[vdW-DF3-opt1] rock-salt GaN: total energy per atom referenced to the wurtzite (B4) structure = 450.7 meV/atom